ScCo in Pm-3m, cubic was studied in PBEsol, where its unit cell volume (2 atoms) equals 29.04 Å³.
LaPt6Ga4 in P-6m2, hexagonal was studied in r2SCAN, where its unit cell volume (Z = 1) equals 184.2 Å³.